{"compound": "RuB2", "space_group": "Pmmn, No. 59", "system": "Sn_Ru, 1 of 8 replaced", "method": "DFT-HSE06", "electronic DOS in a window of about ±0.4 eV centered on the Fermi energy [states/eV per atom]": 0.215}